Crystal; Symmetry; Method; K0 [GPa]
cubic Ba2XeO6; Fm-3m; r²SCAN; 61
MoTe3O12; P-1; r²SCAN+rVV10; 104
rhombohedral Zr-Ni-Sn compound Zr2Ni3Sn2; R3m; r²SCAN; 141
tetragonal LuCo4B4 (lutetium cobalt boride); P42/nmc; r²SCAN; 243